1. Li$_2$AgLaI$_6$ (space group #146): r²SCAN+rVV10 mean Bader effective charge Q$_B$ of Li 0.91 e, mean Bader effective charge Q$_B$ of Ag 0.40 e, mean Bader effective charge Q$_B$ of La 1.88 e, mean Bader effective charge Q$_B$ of I -0.68 e
2. ordered Mg$_{1.5}$Zn$_{0.5}$Ag (space group #65): r2SCAN meta-GGA mean Bader effective charge Q$_B$ of Mg 1.55 e, mean Bader effective charge Q$_B$ of Ag -1.63 e, mean Bader effective charge Q$_B$ of Zn -1.39 e
3. InTa$_2$Se$_4$ (space group #44): r²SCAN+rVV10 mean Bader effective charge Q$_B$ of In 0.65 e, mean Bader effective charge Q$_B$ of Ta 1.55 e, mean Bader effective charge Q$_B$ of Se -0.94 e
4. C16H26N2O7 (space group P1): r²SCAN+rVV10 mean Bader effective charge Q$_B$ of C 0.38 e, mean Bader effective charge Q$_B$ of H 0.20 e, mean Bader effective charge Q$_B$ of O -1.24 e, mean Bader effective charge Q$_B$ of N -1.22 e
5. V$_6$NiSi (space group #200): r2SCAN meta-GGA mean Bader effective charge Q$_B$ of V 0.49 e, mean Bader effective charge Q$_B$ of Ni -1.46 e, mean Bader effective charge Q$_B$ of Si -1.50 e
6. PtCuGa$_4$ (space group #123): r2SCAN meta-GGA mean Bader effective charge Q$_B$ of Pt -1.35 e, mean Bader effective charge Q$_B$ of Cu -0.53 e, mean Bader effective charge Q$_B$ of Ga 0.47 e
7. Fr$_2$Al$_2$As$_2$O$_7$ (space group #44): r2SCAN meta-GGA mean Bader effective charge Q$_B$ of Fr 0.89 e, mean Bader effective charge Q$_B$ of Al 2.57 e, mean Bader effective charge Q$_B$ of As 1.75 e, mean Bader effective charge Q$_B$ of O -1.49 e
8. C$_{11}$H$_{12}$Au$_2$Cl$_8$N$_2$ (space group #46): r²SCAN+rVV10 mean Bader effective charge Q$_B$ of N -1.34 e, mean Bader effective charge Q$_B$ of H 0.14 e, mean Bader effective charge Q$_B$ of Au 0.84 e, mean Bader effective charge Q$_B$ of C 0.24 e, mean Bader effective charge Q$_B$ of Cl -0.42 e
9. KHC5O4S2 (space group P21/c): r²SCAN+rVV10 mean Bader effective charge Q$_B$ of K 0.89 e, mean Bader effective charge Q$_B$ of H 0.66 e, mean Bader effective charge Q$_B$ of C 0.58 e, mean Bader effective charge Q$_B$ of O -1.26 e, mean Bader effective charge Q$_B$ of S 0.28 e
10. MgCrVO$_4$ (space group #74): r²SCAN+U mean Bader effective charge Q$_B$ of Mg 1.75 e, mean Bader effective charge Q$_B$ of Cr 1.85 e, mean Bader effective charge Q$_B$ of V 1.94 e, mean Bader effective charge Q$_B$ of O -1.38 e
11. PbLuCuSe$_2$S (space group #63): r2SCAN meta-GGA mean Bader effective charge Q$_B$ of Pb 1.11 e, mean Bader effective charge Q$_B$ of Lu 1.91 e, mean Bader effective charge Q$_B$ of Cu 0.36 e, mean Bader effective charge Q$_B$ of Se -1.09 e, mean Bader effective charge Q$_B$ of S -1.19 e
12. Mg3Ir4Ga4 (space group Immm): r2SCAN meta-GGA mean Bader effective charge Q$_B$ of Mg 1.61 e, mean Bader effective charge Q$_B$ of Ir -1.70 e, mean Bader effective charge Q$_B$ of Ga 0.49 e
13. GaTa$_2$V$_2$Se$_8$ (space group #44): r2SCAN meta-GGA mean Bader effective charge Q$_B$ of Ga 1.07 e, mean Bader effective charge Q$_B$ of Ta 1.71 e, mean Bader effective charge Q$_B$ of V 1.30 e, mean Bader effective charge Q$_B$ of Se -0.89 e
14. Ta$_3$RuB$_7$ (space group #63): r2SCAN meta-GGA mean Bader effective charge Q$_B$ of Ta 1.56 e, mean Bader effective charge Q$_B$ of Ru -0.10 e, mean Bader effective charge Q$_B$ of B -0.65 e
15. KBiSnBr$_6$ (space group #102): r²SCAN+rVV10 mean Bader effective charge Q$_B$ of K 0.84 e, mean Bader effective charge Q$_B$ of Bi 1.54 e, mean Bader effective charge Q$_B$ of Sn 1.24 e, mean Bader effective charge Q$_B$ of Br -0.60 e
16. Hf$_2$Ti$_3$Ga$_4$ (space group #14): r2SCAN meta-GGA mean Bader effective charge Q$_B$ of Hf 1.35 e, mean Bader effective charge Q$_B$ of Ti 1.17 e, mean Bader effective charge Q$_B$ of Ga -1.56 e